First-principles data

r2SCAN meta-GGA run on Ni2AlSi (space group P4/mmm) finished: nearest-neighbour bond length d(Ni–Si) = 2.37 Å, nearest-neighbour bond length d(Ni–Al) = 2.53 Å
r²SCAN+rVV10 run on Tb3PmLi4Te8 (space group R-3m) finished: nearest-neighbour bond length d(Li–Te) = 3.01 Å, nearest-neighbour bond length d(Tb–Te) = 3.08 Å, nearest-neighbour bond length d(Pm–Te) = 3.13 Å